We ran GGA-PBEsol on trigonal ScHf$_{3}$N$_{4}$Te$_{2}$ in #164 and found that its cell volume V (20 atoms) is 324.0 Å³.
We ran r²SCAN on orthorhombic Ba$_{2}$PF in #62 and found that its cell volume V is 501.4 Å³ and its number of atoms in the cell is 16.
When tetragonal In$_{2}$AlGaTe$_{4}$ in #121 is calculated with r²SCAN, the cell volume V is 499.6 Å³ and the number of atoms in the cell is 16.
We ran HSE on tetragonal HfSn$_{2}$ in #140 and found that its cell volume V (12 atoms) is 307.4 Å³.
We ran GGA-PBEsol on tetragonal Ca$_{5}$OSe$_{4}$ in #139 and found that its cell volume V (Z = 2) is 466.9 Å³.
When Ru2IrO6 in P-3m1 is calculated with r²SCAN, the cell volume V is 84.93 Å³ and the number of atoms in the cell is 9.
When triclinic TlCoF$_{6}$ in #2 is calculated with r2SCAN+U, the cell volume V is 108.0 Å³, the number of atoms in the cell is 8 and the volume per atom is 13.50 Å³.
When orthorhombic HfNi$_{6}$Al in #38 is calculated with r²SCAN, the cell volume V (Z = 6) is 564.9 Å³ and the volume per atom is 11.77 Å³.
We ran r2SCAN+U+rVV10 on Mn(HCO2)2 in P21/c and found that its cell volume V is 184.5 Å³ and its number of formula units Z is 2.
When orthorhombic ErBiW$_{2}$O$_{9}$ in #62 is calculated with SCAN, the cell volume V is 699.9 Å³ and the number of formula units Z is 4.
We ran r2SCAN+rVV10 on tetragonal Mg$_{2}$InBi in #123 and found that its cell volume V is 98.40 Å³ and its number of formula units Z is 1.
We ran MACE-MPA-0 (machine-learned potential) on triclinic Ge$_{4}$S$_{7}$O in #1 and found that its cell volume V is 290.0 Å³ and its number of formula units Z is 1.